LiCu2Al [No. 123] | r²SCAN | ΔE_hull 19 meV/atom | cohesion energy 3.43 eV atom⁻¹ | DOS at E_F 0.26 per eV per atom | bare Sommerfeld coefficient 2.40 mJ/(mol K²) | mass per unit volume 5.38 g/cm3
BaTe6 [No. 11] | r²SCAN+rVV10 | ΔE_hull 111 meV/atom | cohesion energy 2.97 eV atom⁻¹ | DOS at E_F 0.27 per eV per atom | bare Sommerfeld coefficient 4.41 mJ/(mol K²) | mass per unit volume 5.89 g/cm3 | SOC-corrected formation energy -0.508 eV atom⁻¹
η-Ti3Cu3O | r²SCAN, harmonic, at constant volume | lattice specific heat at 298 K in the harmonic approximation (r2SCAN) 154.7 J/(mol K)
InSn2Bi [No. 225] | r²SCAN+rVV10 | ΔE_hull 182 meV/atom | cohesion energy 2.87 eV atom⁻¹ | DOS at E_F 0.71 per eV per atom | bare Sommerfeld coefficient 6.68 mJ/(mol K²) | mass per unit volume 8.40 g/cm3 | SOC-corrected formation energy 0.173 eV atom⁻¹
Ba5Ga5Si [No. 187] | r²SCAN | ΔE_hull 26 meV/atom | cohesion energy 3.14 eV atom⁻¹ | DOS at E_F 0.44 per eV per atom | bare Sommerfeld coefficient 11.4 mJ/(mol K²) | mass per unit volume 5.32 g/cm3
lithium tetrachlorogallate (LiGaCl4) [No. 14] | r²SCAN | S_vib at 50 K 34.8 J/(mol K) | S_vib at 100 K 85.2 J/(mol K) | S_vib at 200 K 161.4 J/(mol K) | S_vib at 298 K 214.2 J/(mol K) | S_vib at 600 K 314.4 J/(mol K) | S_vib at 1000 K 390.0 J/(mol K)
Ce4Mg5Ge6 [No. 36] | r²SCAN | ΔE_hull 0.0 meV/atom | cohesion energy 3.88 eV atom⁻¹ | DOS at E_F 0.25 per eV per atom | bare Sommerfeld coefficient 8.8 mJ/(mol K²) | mass per unit volume 5.15 g/cm3
Hf4Ir7Si6 [No. 229] | r²SCAN | ΔE_hull 0.0 meV/atom | cohesion energy 7.12 eV atom⁻¹ | DOS at E_F 0.20 per eV per atom | bare Sommerfeld coefficient 7.8 mJ/(mol K²) | mass per unit volume 14.28 g/cm3 | SOC-corrected formation energy -1.030 eV atom⁻¹
TbMgSn [No. 139] | r²SCAN (remark: 4f levels left out) | ΔE_hull 0.0 meV/atom | DOS at E_F 0.34 per eV per atom | bare Sommerfeld coefficient 2.40 mJ/(mol K²) | mass per unit volume 6.52 g/cm3 | SOC-corrected formation energy -0.681 eV atom⁻¹
TiTaRhAu [No. 99] | r²SCAN | ΔE_hull 73 meV/atom | cohesion energy 5.85 eV atom⁻¹ | DOS at E_F 0.48 per eV per atom | bare Sommerfeld coefficient 4.56 mJ/(mol K²) | mass per unit volume 13.45 g/cm3 | SOC-corrected formation energy -0.497 eV atom⁻¹
La8CoIr2 [No. 12] | r²SCAN | ΔE_hull 55 meV/atom | cohesion energy 4.94 eV atom⁻¹ | DOS at E_F 0.80 per eV per atom | bare Sommerfeld coefficient 20.8 mJ/(mol K²) | mass per unit volume 7.15 g/cm3 | SOC-corrected formation energy -0.342 eV atom⁻¹
SrZnSb2 [No. 129] | r²SCAN+rVV10 | ΔE_hull 0.0 meV/atom | cohesion energy 2.99 eV atom⁻¹ | DOS at E_F 0.13 per eV per atom | bare Sommerfeld coefficient 1.20 mJ/(mol K²) | mass per unit volume 6.00 g/cm3 | SOC-corrected formation energy -0.688 eV atom⁻¹
Mg2CuSi [No. 38] | r²SCAN | ΔE_hull 143 meV/atom | cohesion energy 3.08 eV atom⁻¹ | DOS at E_F 0.29 per eV per atom | bare Sommerfeld coefficient 2.76 mJ/(mol K²) | mass per unit volume 3.46 g/cm3
Sr2Mg4Au3In [No. 115] | r²SCAN | ΔE_hull 82 meV/atom | cohesion energy 2.84 eV atom⁻¹ | DOS at E_F 0.52 per eV per atom | bare Sommerfeld coefficient 12.2 mJ/(mol K²) | mass per unit volume 6.61 g/cm3 | SOC-corrected formation energy -0.544 eV atom⁻¹
La8Ir5Pd [No. 82] | r²SCAN | ΔE_hull 0.0 meV/atom | cohesion energy 5.86 eV atom⁻¹ | DOS at E_F 0.52 per eV per atom | bare Sommerfeld coefficient 17.1 mJ/(mol K²) | mass per unit volume 9.84 g/cm3 | SOC-corrected formation energy -0.745 eV atom⁻¹
La8Ir3Te4S [No. 166] | r²SCAN+rVV10 | ΔE_hull 18 meV/atom | cohesion energy 5.87 eV atom⁻¹ | DOS at E_F 0.75 per eV per atom | bare Sommerfeld coefficient 28.2 mJ/(mol K²) | mass per unit volume 7.67 g/cm3 | SOC-corrected formation energy -1.492 eV atom⁻¹
Hf2BBi [R-3m] | r²SCAN | ΔE_hull 47 meV/atom | cohesion energy 5.82 eV atom⁻¹ | DOS at E_F 0.57 per eV per atom | bare Sommerfeld coefficient 5.40 mJ/(mol K²) | mass per unit volume 12.34 g/cm3 | SOC-corrected formation energy -0.509 eV atom⁻¹
Lu2WMo [P4mm], -3% biaxial strain in the (100) plane | PBEsol+DMFT | electronic specific heat coefficient 8.012 mJ/(mol K²)
NbSTe [F-43m] | PBEsol+DMFT | electronic specific heat coefficient 9.519 mJ/(mol K²)
AcPdGa [No. 187] | r²SCAN | ΔE_hull 0.0 meV/atom | cohesion energy 4.33 eV atom⁻¹ | DOS at E_F 0.67 per eV per atom | bare Sommerfeld coefficient 4.77 mJ/(mol K²) | mass per unit volume 8.93 g/cm3 | SOC-corrected formation energy -0.843 eV atom⁻¹
Li2VO3 [No. 15] | a learned potential, quasi-harmonic to first order, at constant pressure, on a structure that the potential relaxed and DFT didn't | C_p at 300 K (MLIP) 110.4 J/(mol K)
Sr2Pt4Bi3Sb [P-4m2] | r²SCAN+rVV10 | ΔE_hull 65 meV/atom | cohesion energy 4.52 eV atom⁻¹ | DOS at E_F 0.47 per eV per atom | bare Sommerfeld coefficient 11.1 mJ/(mol K²) | mass per unit volume 11.41 g/cm3 | SOC-corrected formation energy -0.557 eV atom⁻¹
potassium calcium bromide (KCaBr3) [No. 62] | r²SCAN+rVV10 | C_V at 50 K 65.5 J/(mol K) | C_V at 100 K 100.0 J/(mol K) | C_V at 200 K 117.0 J/(mol K) | C_V at 298 K 121.0 J/(mol K) | C_V at 600 K 124.0 J/(mol K) | C_V at 1000 K 124.5 J/(mol K)
Pd5Ag2Sb [No. 139] | PBEsol, harmonic | edge ratio ν_high/ν_low of the lowest-frequency vibrational band gap calculated with PBEsol (1 if no gap opens) 1 | harmonic ZPVE at the GGA-PBEsol level 24.1 meV/atom | vibrational entropy at 298 K (PBEsol) 312.0 J/(mol K)
ZrNi [No. 62] | r²SCAN | ΔE_hull 11 meV/atom | cohesion energy 5.62 eV atom⁻¹ | DOS at E_F 0.58 per eV per atom | bare Sommerfeld coefficient 2.76 mJ/(mol K²) | mass per unit volume 7.52 g/cm3 [measured: ZrNi (B33 (CrB type), Cmcm): cohesive energy = 5.88 eV per atom; ZrNi (CrB type, Cmcm): Sommerfeld coefficient = 4 mJ/(mol K²)]
La2Ru2Zn [No. 71] | PBEsol+DMFT | electronic specific heat coefficient 11.565 mJ/(mol K²)
Sr4Rh3C5 [No. 12] | r²SCAN | ΔE_hull 0.0 meV/atom | cohesion energy 5.38 eV atom⁻¹ | DOS at E_F 0.26 per eV per atom | bare Sommerfeld coefficient 7.2 mJ/(mol K²) | mass per unit volume 5.23 g/cm3
Ru4GeSi [No. 123] | PBEsol+DMFT | electronic specific heat coefficient 22.152 mJ/(mol K²)
NaAlSi [No. 129] | PET-OMAD-S (machine-learned potential) | entropy (298.15 K) 85.92 J/(mol K)
Y10In3Sn3 [P-62m] | r²SCAN | ΔE_hull 0.0 meV/atom | cohesion energy 4.35 eV atom⁻¹ | DOS at E_F 0.42 per eV per atom | bare Sommerfeld coefficient 15.7 mJ/(mol K²) | mass per unit volume 5.66 g/cm3 | SOC-corrected formation energy -0.714 eV atom⁻¹
CaAlAsO [P63mc] | r²SCAN | C_V at 50 K 15.6 J/(mol K) | C_V at 100 K 42.4 J/(mol K) | C_V at 200 K 72.0 J/(mol K) | C_V at 298 K 84.4 J/(mol K) | C_V at 600 K 95.2 J/(mol K) | C_V at 1000 K 98.0 J/(mol K)
Ba12Pd6Bi [No. 204] | r²SCAN | ΔE_hull 38 meV/atom | cohesion energy 3.24 eV atom⁻¹ | DOS at E_F 0.63 per eV per atom | bare Sommerfeld coefficient 28.3 mJ/(mol K²) | mass per unit volume 5.56 g/cm3 | SOC-corrected formation energy -0.529 eV atom⁻¹